Calculated properties

DFT-r2SCAN run on Ag3RuF6 (P2_1/c, no. 14) finished: other spins edge below the valence band top = 0.34 eV, other spins edge above the conduction band bottom = 0.03 eV
r2SCAN+U run on LuPuO4 (P4/mmm, no. 123) finished: other spins edge below the valence band top = 0.07 eV, other spins edge above the conduction band bottom = 1.29 eV
r2SCAN+U run on La3TiO6 (Cmc2_1, no. 36) finished: other spins edge below the valence band top = 3.35 eV, other spins edge above the conduction band bottom = 0.13 eV
r2SCAN+U run on Li5Cu(PO4)(P2O7) (P-1, no. 2) finished: other spins edge below the valence band top = 0.05 eV, other spins edge above the conduction band bottom = 3.06 eV
DFT-r2SCAN run on K2Cr2NpS6 (C2/m) finished: other spins edge below the valence band top = 0.62 eV, other spins edge above the conduction band bottom = 0.91 eV